Simulation summary

We ran r²SCAN+rVV10 on a monoclinic Cs3 Ge1 Te3(2 1 0) slab in C2/c and found that its surface energy is 0.31 J/m2. We ran DFT (r2SCAN) on orthorhombic Rh1 W1 in Pmma (+2.4% biaxial strain in the (010) plane) and found that its lowest optical phonon at the zone centre (negative if imaginary) is 58.76 cm⁻¹. When cubic BaPbO3 in Pm-3m is calculated with DFT (r2SCAN), the nearest neighbours (Pb–O) is 2.15 Å and the nearest neighbours (Ba–O) is 3.03 Å. When monoclinic Ba2 O11 Te2 V2 in P21/m is calculated with DFT (r2SCAN), the energy above hull is 2 meV/atom, the cohesive energy is 5.24 eV/atom, the density is 4.83 g/cm³ and the formation energy with spin-orbit coupling is -2.337 eV/atom. We ran DFT (r2SCAN) on rhombohedral Co1 Ni3 Sc2 in R-3m and found that its magnetisation is 0.18 T and its spin polarisation at Fermi level is -16 %. When tetragonal Ag1 O8 Te2 Y1 in I-4 (at 300 K) is calculated with DFT (r2SCAN), the lattice thermal conductivity within one 100 nm grain (a) is 2.0 W/(m K), the lattice thermal conductivity within one 100 nm grain (b) is 2.0 W/(m K) and the lattice thermal conductivity within one 100 nm grain (c) is 1.4 W/(m K). When a tetragonal ordered Ba0.5Ca0.5Te2(1 1 2) slab in P4/nbm is calculated with r²SCAN+rVV10, the surface ionization energy is 4.14 eV. When trigonal Hg1 Se3 Te3 Zn5 in P3m1 is calculated with hybrid DFT (HSE06), the volume is 27.0 Å³/atom. We ran DFT (r2SCAN) on tetragonal Al1 Pd2 Pt1 in P4/mmm and found that its formation energy is -0.65 eV/atom. We ran r²SCAN+rVV10 on orthorhombic Ba1 Cd1 Rb2 Sb2 in Pmc21 and found that its electrons per atom (filled shells, Sb 5s) is 1.8, its band centre from the valence band top (filled shells, Sb 5s) is -8.13 eV, its electrons per atom (filled shells, Sb 5p) is 4.7 and its band centre from the valence band top (filled shells, Sb 5p) is -1.17 eV. When rhombohedral Ca2 Pt3 Si1 in R-3m is calculated with DFT (r2SCAN), the absorption of a small sphere in water (400 to 700 nm) is 21 μm²/μm³ and the absorption of a small sphere in water (700 to 1350 nm) is 4.9 μm²/μm³. We ran hybrid DFT (HSE06) on orthorhombic As3 Ga5 P1 Sb1 in Imm2 (on the lattice of Al5PAs3Sb) and found that its theoretical smallest direct gap is 1.097 eV. When trigonal Ru1 Sb3 Sr3 in P3m1 is calculated with DFT (r2SCAN), the volume is 34.4 Å³/atom. When monoclinic Cd2 Mg1 S6 Zn3 in Cm is calculated with r²SCAN+rVV10, the theoretical widest gap near the Fermi level is 2.299 eV and the theoretical gap between filled and empty levels is 2.299 eV. We ran DFT (r2SCAN) on NiAu3 in I4/mmm and found that its sizes of spin moments (with spin-orbit coupling, Ni) is 0.54 μB. When the InP0.5625As0.4375/In0.3125Al0.4375Ga0.25As interface on a (001) InP0.5625As0.4375 substrate is calculated with HSE06 + spin-orbit coupling, the electron barrier from the first layer into the second is 0.340 eV, the hole barrier from the first layer into the second is -0.140 eV, the theoretical first layer's gap is 0.876 eV and the theoretical second layer's gap is 1.08 eV. When tetragonal Ba2 Rh1 Sn4 Zn3 in P-4m2 is calculated with DFT (r2SCAN), the unscreened plasma energy of free electrons is 4.35 eV, the least unscreened plasma energy over polarisations is 2.41 eV, the lowest plasmon is 11.28 eV, the plasmonic quality −ε1/ε2 at 633 nm is 0.31, the sunlight absorbed by an opaque piece is 40 % and the daylight through a 10 nm film is 30 %. We ran DFT (r2SCAN) on monoclinic Ir2 Pd3 Ti4 in C2/m and found that its states at the Fermi level per eV per atom of its element (Ti 3d) is 1.16, its states at the Fermi level per eV per atom of its element (Ir 5d) is 0.30 and its states at the Fermi level per eV per atom of its element (Pd 4d) is 0.29. When monoclinic Br6 Ca2 Pb1 in C2/m is calculated with r²SCAN shifted to the HSE06 gap + spin-orbit coupling, the refractive index at long wavelengths is 1.95, the electronic permittivity is 3.79, the refractive index at 589 nm is 2.02, the birefringence at long wavelengths is 0.076, the birefringence at 589 nm is 0.087 and the Abbe number is 17. When a substitutionally disordered alloy of Cd0.067Pb0.933S in Fm-3m is calculated with r²SCAN+rVV10, the mixing energy is 6.8 meV/atom, the interaction parameter is 0.218 eV per shared site, the density is 7.49 g/cm³ and the volume above Vegard's law is 0.2 %. When tetragonal Au2 Sb1 Sc1 in P4/mmm is calculated with DFT (r2SCAN), the bulk modulus is 104 GPa. We ran r²SCAN+rVV10 on non-crystalline Hf0.57Ta0.37Zr0.06O2.185 (remark: a learned potential made the glass; this method failed its lab check; its conductivities tend to be low) and found that its Allen-Feldman thermal conductivity at 300 K is 0.761 W/(m K) and its thermal diffusivity at 300 K is 0.318 mm²/s. When tetragonal Ca2 Mg5 Y1 in I4/mmm is calculated with DFT (r2SCAN), the states at the Fermi level is 0.70 per eV per atom. We ran r²SCAN+U on monoclinic Cl6 Na3 Ti1 in P21/c and found that its site moments (Ti) is 0.84 μB. When triclinic Cu1 N2 O6 in P-1 is calculated with hybrid DFT (HSE06), the sizes of the largest moments within atomic spheres (Cu) is 0.77 μB. We ran r²SCAN+rVV10 on monoclinic Ir2 Sn1 Te6 in C2/m and found that its states at the Fermi level is 0.40 per eV per atom. We ran r²SCAN+rVV10 with HSE06 band edges on cubic CaTe(100) on a hexagonal MgTe(10-10) substrate and found that its valence offset (film less substrate) is 0.380 eV and its conduction offset (film less substrate) is -0.709 eV. We ran hybrid DFT (HSE06) on NiAsSe in Pmn21 and found that its transverse speed of sound in a polycrystal is 2.643 km/s and its elastic Debye temperature is 342.9 K. When tetragonal Au3 La2 Mg1 Zn4 in P-4m2 is calculated with DFT (r2SCAN), the interband ε2 (3 eV) is 8.4 and the interband ε2 (5 eV) is 6.7. When MgIn6Bi in C2/m is calculated with DFT (r2SCAN), the states at the Fermi level is 0.38 per eV per atom. We ran r²SCAN+U+rVV10 on rhombohedral F2 In1 V1 in R-3m and found that its absorption of a small sphere in water (400 to 700 nm) is 20 μm²/μm³ and its absorption of a small sphere in water (700 to 1350 nm) is 0.86 μm²/μm³. We ran r²SCAN+rVV10 and r²SCAN on SrCa2Se3 in Immm and found that its hole Frohlich coupling is 1.85, its hole polaron binding is 57 meV, its hole polaron mass is 0.98 m_e and its mean longitudinal polar phonon is 30 meV.